Computed values

Within r²SCAN+rVV10, the (001) surface of Zn(NO3)2·2H2O (space group P21/c) (ending in 2 O over N, from the bulk band edges) is found to have a CBM depth below vacuum of 4.8 eV.
Within r²SCAN, the (100) facet of CrNa3O4 (space group I-42m) (5.0 Å film) is found to have a CBM depth below vacuum of 2.1 eV.
Within GGA-PBEsol, the (100) facet of MnTlLi2Br6 (space group P-1) (10.4 Å film) (remark: doubtful: the cells may differ in a second way, such as a distortion that only some of them made, so their differences needn't come from the stated change) is found to have a CBM depth below vacuum of 5.7 eV.
Within r²SCAN, the (11-20) facet of TlMgCsCl6 (space group P312) (9.9 Å film) is found to have a CBM depth below vacuum of 5.2 eV.
Within HSE12s+SOC, the (010) facet of ScLa3O6 (space group Amm2) (9.3 Å film) is found to have a CBM depth below vacuum of 1.6 eV.
Within N12-SX, the (010) surface of Ga2AlP2Sb (space group Cm) (6.0 Å film) is found to have a CBM depth below vacuum of 4.7 eV.
The (110) facet of luzonite-type GaIn3As4 (space group P-43m) (As-terminated, with 2 In beneath, from the bulk band edges) was studied in HSE, where its CBM depth below vacuum equals 4.6 eV.
A 2D sheet of Sn4TiS8Se2 (space group C2/m) (2 layers) was studied in rev-vdW-DF2, where its CBM depth below vacuum equals 6.1 eV.